DFT results

With r²SCAN+U, we obtain for Tc2MnO4 (space group #227) a largest atom-resolved magnetic moment of 3.95 Bohr magnetons, a spontaneous magnetization of 0.14 T, a magnitude of the spin polarization at the Fermi level of 100 % and an E(lowest non-FM order) − E(FM) of -51 meV per magnetic atom.